r2SCAN run on CaPt3 (Pm-3m) finished: density = 15.43 g/cc, energy above the convex hull of competing phases = 191 meV/atom, cohesion energy = 5.41 eV per atom, D(EF) = 1.00 per eV per atom
r2SCAN+rVV10 run on NbMo2Ga2 (P4/mbm, no. 127) finished: density = 9.08 g/cc, cohesion energy = 5.13 eV per atom, D(EF) = 0.598 per eV per atom